With optB88-vdW, we obtain for B19 MoIr a density of states within about 0.4 eV of the Fermi energy of 0.724 states/eV per atom.
With HSE12, we obtain for a neutral Sb vacancy in Ti2SbS (space group R3m) (52-atom cell) a density of states within about 0.4 eV of the Fermi energy of 0.436 states/eV per atom.
Calculations on v_{Pt}^{0} (site 3 of 3) in VPt5Ni6 (space group Immm, orthorhombic) (36 atoms/cell) with HSE yield a density of states within about 0.4 eV of the Fermi energy of 0.757 states/eV per atom.
With r²SCAN, we obtain for Ga_{Sn} in RhSn2 (space group I4/mcm, tetragonal) (on 1 of 16 sublattice sites) a density of states within about 0.4 eV of the Fermi energy of 0.362 states/eV per atom.
Calculations on rock-salt InP (space group Fm-3m, cubic) with r2SCAN-L yield a density of states within about 0.4 eV of the Fermi energy of 0.484 states/eV per atom.
Calculations on Sb_{Si} in Ba5Ga5Si (space group P-6m2, hexagonal) (on 1 of 4 sublattice sites) with HISS (remark: doubtful) yield a density of states within about 0.4 eV of the Fermi energy of 0.212 states/eV per atom.
With GGA-PBEsol, we obtain for a neutral N vacancy (site 2 of 3) in Ta3W2N5 (space group P-6m2) (40-atom cell) a density of states within about 0.4 eV of the Fermi energy of 0.317 states/eV per atom.
Calculations on CrPt3 (space group I4/mmm, tetragonal) with GGA-PBEsol yield a density of states within about 0.4 eV of the Fermi energy of 1.056 states/eV per atom and a largest atomic spin magnetic moment of 2.443 μ_B. Measurements on CrPt3 (Pm-3m) find an ordered moment of 2.22 μB (for Cr, 300 K, ordered alloy).
Calculations on TiNiAl5 (space group P4/mmm) with DFT-LDA yield a density of states within about 0.4 eV of the Fermi energy of 0.492 states/eV per atom.
Calculations on La2W4SiGe3C2 (space group I4mm, tetragonal) with LAK yield a density of states within about 0.4 eV of the Fermi energy of 0.361 states/eV per atom.
Calculations on NiAs-type TiS with r²SCAN yield a density of states within about 0.4 eV of the Fermi energy of 0.605 states/eV per atom.
With r²SCAN, we obtain for Ti10Si6C (space group P-31m) a density of states within about 0.4 eV of the Fermi energy of 0.649 states/eV per atom.
Calculations on Sr4In3AuN4 (space group I4mm, tetragonal) with rMS-RPBEl yield a density of states within about 0.4 eV of the Fermi energy of 0.342 states/eV per atom.
With r²SCAN, we obtain for V_{Ga}^{0} (5-fold site) in SrRhGa3 (space group I4mm, tetragonal) (25 atoms/cell) a density of states within about 0.4 eV of the Fermi energy of 0.505 states/eV per atom.
Calculations on a neutral Mo vacancy in Nb2W3MoC6 (space group Pmm2) (48-atom cell) with r²SCAN yield a density of states within about 0.4 eV of the Fermi energy of 0.390 states/eV per atom.
Calculations on Y6CP2S3 (space group C2/m, monoclinic) (strained +4.5% in shear between [100] and [010]) with r²SCAN yield a density of states within about 0.4 eV of the Fermi energy of 0.250 states/eV per atom, a total energy per atom referenced to zero strain of 7.473 meV per atom and a shear stress σs of 2.514 GPa.
Calculations on Y3NiAl3 (space group P-1, triclinic) with optB88-vdW yield a density of states within about 0.4 eV of the Fermi energy of 0.919 states/eV per atom.
Calculations on Ni substituting for Zn in Zn2Al7 (space group P-31m) (1 in 6) with r²SCAN (remark: doubtful) yield a density of states within about 0.4 eV of the Fermi energy of 0.336 states/eV per atom.
With GGA-PBEsol, we obtain for ZrNbTiN3 (space group P6_322, hexagonal) a density of states within about 0.4 eV of the Fermi energy of 0.532 states/eV per atom, a Voigt–Reuss–Hill shear modulus of 155.0 GPa, a Young's modulus E in the Hill approximation of 391.8 GPa, an elastic constant C11 of 453.3 GPa, an elastic constant C12 of 151.6 GPa and an elastic constant C13 of 178.4 GPa.
With r²SCAN, we obtain for FeRuN4 (space group P2/m, monoclinic) ((1,1) superlattice) a density of states within about 0.4 eV of the Fermi energy of 0.544 states/eV per atom.
Calculations on CaRu2BSn2 (space group P4/mmm, tetragonal) with GGA-PBEsol yield a density of states within about 0.4 eV of the Fermi energy of 0.363 states/eV per atom.
With HSE, we obtain for Cd substituting for Nb in NbPt2 (space group Immm) (1 in 9) a density of states within about 0.4 eV of the Fermi energy of 0.452 states/eV per atom.
With v2-sregTM, we obtain for Li_{Mg} (site 2 of 5) in Mg15Bi (space group P-6m2, hexagonal) (on 1 of 30 sublattice sites) a density of states within about 0.4 eV of the Fermi energy of 0.428 states/eV per atom.
Calculations on Zn_{Bi} in Y2BiO2 (space group I4/mmm, tetragonal) (on 1 of 5 sublattice sites) with r2SCAN+SOC yield a density of states within about 0.4 eV of the Fermi energy of 0.165 states/eV per atom.